Calculated properties

Within HSE06+BSE, SiO2 (Ama2) is found to have an EB of the lowest-lying direct exciton of 1.489 eV and a RI at 589 nm (incl. excitons) of 1.508. Measurements on SiO2 (tridymite) find a refractive index of 1.47 (average). Measurements on SiO2 (α-quartz, P3121) find an exciton binding energy of 0.6 eV (single crystal, approximate, absorption edge minus first exciton peak).